Computed values

Te8S (C2), temperature: 300, bands: hse06, carriers: holes, doping: 19 by strained cells' levels (r²SCAN, without spin-orbit coupling) → DP constant for holes 2.7 eV
Bi2O2Se (I4/mmm) by strained cells' levels (r²SCAN, without spin-orbit coupling) → DP constant for holes 4.4 eV